{"compound": "WC-type RuB", "method": "GGA-PBEsol", "magnetic moment [μB per formula unit]": 0.00}